First-principles data

Crystal & Space group & Functional & Result \\
\hline
wurtzite ZnO & P63mc & PBEsol & cell volume V (4 atoms) 47.16 Å³; volume per atom 11.79 Å³ \\
Hf2PtAl3 & Cmmm & LDA & unit-cell volume 198.7 Å³; number of formula units Z 2 \\
Be5ZnO6 & Cm, No. 8 & PBE & unit cell volume 187.7 Å³; number of atoms in the cell 24 \\
CSiO4 & F-43m, No. 216 & r²SCAN & unit cell volume 318.2 Å³; number of atoms in the cell 24; volume per atom 13.26 Å³ \\
Mg2HfZrO6 & P4/mmm, No. 123 & MACE-MPA-0 (machine-learned potential) & volume of the unit cell (10 atoms) 137.8 Å³; volume per atom 13.78 Å³ \\
ilmenite-type ZnMnO3 & - & r²SCAN+U & unit-cell volume (hexagonal axes, 30 atoms) 293.1 Å³ \\
Cu2GaBSe4 & I-4, No. 82 & PBEsol & conventional cell volume 303.9 Å³; number of atoms in the cell 16 \\
Ge4I3Br5 & Cm, No. 8 & rVV10 & volume of the unit cell 782.0 Å³; number of formula units Z 2 \\
Zr3FeIr2ZnAl2 & Amm2, No. 38 & r²SCAN & conventional cell volume (Z = 2) 302.9 Å³ \\
Y4ZrNbZn6 & C2/m, No. 12 & HSE06 & conventional cell volume (Z = 2) 499.0 Å³ \\
HfZrTi2O8 & Pm, No. 6 & PBE & unit cell volume (12 atoms) 227.7 Å³; volume per atom 18.98 Å³ \\
Zr4Co7Si6 & Im-3m, No. 229 & r²SCAN & volume of the conventional unit cell 455.6 Å³; number of atoms in the cell 34 \\